DFT results

Crystal & Space group & Method & Result \\
\hline
ScB2P3 & Cmcm & rev-vdW-DF2 & volume of the unit cell (Z = 4) 339.1 Å³ \\
CeCo3B2 & P6/mmm & B3LYP & conventional cell volume 70.08 Å³; number of atoms in the cell 6 \\
Ni3AlCo2TaTi & Pmm2 & EAM (force field) & cell volume 104.2 Å³; number of formula units Z 1; volume per atom 13.03 Å³ \\
Fr2KTmCl6 (francium potassium thulium chloride) & Fm-3m & r2SCAN+rVV10 & volume of the unit cell (40 atoms) 1342 Å³; volume per atom 33.55 Å³ \\
Y2InSe & Cmcm & r2SCAN+rVV10 & cell volume (Z = 4) 411.7 Å³ \\
Ag2Sr2SeTeF2 & Cmm2 & DFT-r2SCAN & unit cell volume 1031 Å³; number of atoms in the cell 48; volume per atom 21.48 Å³ \\
zinc-blende BeS & F-43m & PBE0 & unit cell volume (8 atoms) 114.4 Å³ \\
NiAlP (nickel aluminum phosphide) & F-43m & r2SCAN+rVV10 & unit cell volume (Z = 4) 159.2 Å³ \\
Sn3GeSi2 & C2221 & DFT-HSE06 & volume of the unit cell 662.0 Å³; number of atoms in the cell 24 \\
HfMoTe4 (hafnium molybdenum telluride) & P2 & SCAN+rVV10 & cell volume V 165.5 Å³; number of atoms in the cell 6; volume per atom 27.59 Å³ \\
Cd6Si2N & Fm-3m & DFT-PBEsol & cell volume V (Z = 4) 675.8 Å³ \\
PtZr3S6Se2 & P3m1 & MACE-MPA-0+D3(BJ) (machine-learned potential) & volume of the conventional unit cell 262.6 Å³; number of atoms in the cell 12; volume per atom 21.89 Å³ \\
Ba3Tc2O7 (barium technetium oxide) & I4/mmm & DFT-r2SCAN & cell volume V (Z = 2) 349.0 Å³ \\
ZrSi2O6 & C222 & DFT-PBEsol & unit cell volume (Z = 2) 310.4 Å³ \\
Be4OS3 & Pmn21 & DFT-r2SCAN & unit cell volume 196.3 Å³; number of formula units Z 2 \\
TaNbC2 & P3m1 & MACE-MPA-0 (machine-learned potential) & cell volume (12 atoms) 157.4 Å³; volume per atom 13.12 Å³ \\